Computed values

| Crystal | Symmetry | Functional | Net magnetic moment [μB per atom] |
|---|---|---|---|
| GaN<sub>2</sub>Sc | P3m1 | r²SCAN | 0.00 |